Calculated properties

hexagonal Co4SbTe3 (P6_3/mmc)
functional: DFT-r2SCAN
magnetic moment: 0.66 μB/atom

tetragonal MnAgAu2 (I-4m2)
functional: DFT-r2SCAN
magnetic moment: 0.00 μB/atom

orthorhombic TiTa3N6 (Cmm2)
functional: DFT-r2SCAN
magnetic moment: 0.00 μB/atom

tetragonal Ir6Ge (I4/mmm)
functional: DFT-r2SCAN
magnetic moment: 0.00 μB/atom

trigonal Cs2NaVI6 (P-3m1)
functional: DFT-PBEsol
magnetic moment: 0.20 μB/atom

rhombohedral NiMnO2 (R-3m)
functional: r2SCAN+U
magnetic moment: 0.00 μB/atom

rhombohedral Y2Bi2Te3 (R-3m)
functional: r2SCAN+D4
magnetic moment: 0.00 μB/atom

Li2SrSe2 (P-3m1)
functional: DFT-r2SCAN
magnetic moment: 0.00 μB/atom